Computed values

## ordered Hg₀.₂Cd₀.₈S₀.₂Se₀.₈ [No. 160]
r2SCAN results
volume of the unit cell (hexagonal axes): 850.4 Å³
number of atoms in the cell: 30
volume per atom: 28.35 Å³

## delafossite ScCuO2 [R-3m]
PET-MAD-S 1.6 (machine-learned potential) results
volume of the unit cell (hexagonal axes, Z = 3): 152.4 Å³

## La₂Al₂I [No. 194]
r2SCAN results
volume of the unit cell (Z = 2): 298.2 Å³

## Cs2Fe(SO4)F2 [P21]
r²SCAN+U results
volume of the unit cell: 393.2 Å³
number of formula units Z: 2

## La₂W₄PbSiGe₂C₂ [No. 107]
PBEsol results
volume of the unit cell: 413.8 Å³
number of atoms in the cell: 24
volume per atom: 17.24 Å³

## YMnVSi₂ [No. 119]
r2SCAN results
remark: doubtful
volume of the unit cell: 168.3 Å³
number of formula units Z: 2
volume per atom: 16.83 Å³

## LiAgSe [No. 129]
PBEsol results
volume of the unit cell: 103.6 Å³
number of atoms in the cell: 6

## ruthenium monoboride [No. 63]
r2SCAN results
volume of the unit cell (8 atoms): 77.12 Å³
volume per atom: 9.640 Å³

## ordered LuGa₀.₅Al₀.₅O₃ [No. 146]
PBE+D3 results
volume of the unit cell (hexagonal axes): 327.3 Å³
number of atoms in the cell: 30

## SnSiO₄ [No. 65]
WC results
volume of the unit cell: 121.9 Å³
number of formula units Z: 2
volume per atom: 10.16 Å³

## CdMg₂STe₂ [No. 21]
HSE06 results
volume of the unit cell (12 atoms): 323.0 Å³

## CuCoF3 [P21/c]
r²SCAN+U results
volume of the unit cell (60 atoms): 693.0 Å³
volume per atom: 11.55 Å³